First-principles data

hexagonal HfN in P6$_{3}$/mmc was studied in SevenNet-0 (machine-learned potential), where its conventional cell volume (4 atoms) equals 46.79 Å³.
Within PET-OMat-S (machine-learned potential), orthorhombic Sc$_{4}$Ru$_{2}$InAl in Pmmm is found to have a conventional cell volume of 150.9 Å³ and a number of formula units Z of 1.
Within rVV10, trigonal WV$_{3}$Se$_{4}$Te$_{4}$ in P3m1 is found to have a conventional cell volume (Z = 1) of 285.6 Å³.
WCu4Al3 in P4/mmm was studied in EAM (force field) (remark: doubtful: it relaxed to a cell whose proportions differ from the given one's by over 8%), where its conventional cell volume (Z = 1) equals 114.7 Å³.
Ag2SiSe3 in Imm2 was studied in SevenNet-l3i5 (machine-learned potential), where its conventional cell volume equals 305.8 Å³ and its number of formula units Z equals 2.
Ta3SeS8 in P21/m was studied in vdW-DF-cx, where its conventional cell volume equals 436.3 Å³ and its number of atoms in the cell equals 24.
α-CsCl in Pm-3m was studied in DFT-PBEsol, where its conventional cell volume equals 67.48 Å³, its number of atoms in the cell equals 2 and its volume per atom equals 33.74 Å³.
tetragonal BaCaSn$_{2}$O$_{6}$ in P4/mmm was studied in DFT (LDA), where its conventional cell volume equals 131.6 Å³ and its number of formula units Z equals 1.
Within r²SCAN+SOC, cubic BaCa in Fd-3m is found to have a conventional cell volume of 829.5 Å³, a number of formula units Z of 8 and a volume per atom of 51.85 Å³.
tetragonal RbLiMnI$_{4}$ in I-4 was studied in r²SCAN+U, where its conventional cell volume equals 599.5 Å³, its number of atoms in the cell equals 14 and its volume per atom equals 42.82 Å³.
Within optB86b-vdW, YScNb2Ge2 in P4mm is found to have a conventional cell volume of 118.9 Å³ and a number of formula units Z of 1.
Within DFT-r2SCAN, orthorhombic W$_{2}$IrCu in Fmmm is found to have a conventional cell volume (16 atoms) of 229.9 Å³.
tetragonal Ba$_{2}$TiSnO$_{6}$ in P4/mmm was studied in DFT-PBEsol, where its conventional cell volume (10 atoms) equals 132.9 Å³.
Within HSEsol, rhombohedral ZrTiPt$_{2}$Si$_{2}$ in R3m is found to have a conventional cell volume (hexagonal axes) of 313.6 Å³ and a number of atoms in the cell of 18.
Within DFT-PBE, tetragonal YbClF in P4/nmm is found to have a conventional cell volume (6 atoms) of 107.7 Å³.
tetragonal Rb$_{3}$AgI$_{4}$ in P-42$_{1}$c was studied in r²SCAN+rVV10, where its conventional cell volume equals 638.9 Å³, its number of formula units Z equals 2 and its volume per atom equals 39.93 Å³.